First-principles data

Formula	Symmetry	System	Method	Remark	Result	experiment
monoclinic Al5 Be4 Ni3 O16	C2/m	-	HSE	-	maximum on-site magnetic moment 0.86 μB; saturation magnetization 0.05 T; lowest energy among non-FM spin configurations, referenced to FM -4 meV per magnetic atom	-
orthorhombic Nb1 P2 S8	Cmce	calculated at 300 K	r²SCAN+rVV10	-	phonon frequency at which cumulative κ_lat reaches 50% of the total 38 1/cm; phonon frequency at which cumulative κ_lat reaches 90% of the total 132 1/cm	-
monoclinic Br6 Cu2 Na1 Rb2	C2/m	-	HSE	-	computed Eg 0.00 eV	-
hexagonal lithium arsenide	P6₃/mmc	-	GGA-PBEsol	-	highest Γ-point phonon frequency of the simulation cell 464.0 1/cm	-
tetragonal Au1 Cu1 Ge1 Hg1 S4	I4̄	in the AuCuHgSiS₄ lattice	PET-OMAD-S (machine-learned potential)	-	wavenumber of the lowest-lying optical phonon at the Brillouin zone centre (negative if imaginary) -27.75 1/cm	-
Ba4SrO5	I4/m	electrons	HSE06+SOC	-	thermoelectric power at 600 K and a carrier density of 1e+18 cm⁻³ -606 uV/K; thermoelectric power at 600 K and a carrier density of 1e+19 cm⁻³ -408 uV/K; thermoelectric power at 600 K and a carrier density of 1e+20 cm⁻³ -217 uV/K; thermoelectric power at 600 K and a carrier density of 1e+21 cm⁻³ -65 uV/K	-
1T''-vanadium ditelluride	-	(201̄) face	r²SCAN+rVV10	-	surface energy σ 0.23 J m-2	-
tetragonal Ba5 Ga1 Mg4	P4/mmm	-	r²SCAN	-	Re εr at 633 nm wavelength -3.2; imaginary part of the dielectric function at 633 nm 13	-
rhombohedral Co1 Ni3 Si4	R3	ε_biax = +2% in the (112̄0) plane	MACE-MPA-0 (machine-learned potential)	-	volume per atom 11.3 Å³/atom	-
Zr3NiIr2Al3	P-62m	-	r²SCAN	-	ρλ along the worst axis 62.4 ×10⁻¹⁶ Ω m²	-
HgCrO4	Cmcm	-	HSE	-	computed Eg (direct) 2.73 eV; computed band gap including spin-orbit coupling 2.69 eV	-
ilmenite-type NiMnO₃	-	-	r²SCAN+U	-	maximum on-site magnetic moment 2.57 μB; saturation magnetization 0.25 T; lowest energy among non-FM spin configurations, referenced to FM -62.1 meV per magnetic atom	ordered moment = 2.2 μB (for Mn, neutron diffraction), saturation magnetisation = 0.126 T (ilmenite, 298 K)
monoclinic P2 Pt1 S3 Sc6	C2/m	-	r²SCAN	-	N(EF) 0.48 per eV per atom	-
cubic ordered Cd₀.₂₅Zn₀.₇₅S	P4̄3m	Vac_Cd, in the growth regime where the defect forms most readily	r²SCAN with HSE06 band edges	further charges may be stable	defect formation energy of the +4 charge state for EF at the valence band edge 1.30 eV; defect formation energy of the +3 charge state for EF at the valence band edge 1.18 eV; defect formation energy of the +2 charge state for EF at the valence band edge 1.21 eV; defect formation energy of the 0 charge state for EF at the valence band edge 2.40 eV; defect formation energy of the -1 charge state for EF at the valence band edge 3.15 eV; defect formation energy of the -2 charge state for EF at the valence band edge 4.44 eV	-
tetragonal Al2 Sn1 Y1	P4/mmm	-	r²SCAN	-	tin 5p occupation number per atom 2.6; centre of gravity of the occupied Sn 5p states with respect to the Fermi energy -3.55 eV	-
hexagonal C1 Cu1 N1 Se1	P6₃mc	-	B1WC	-	computed Eg 3.03 eV	-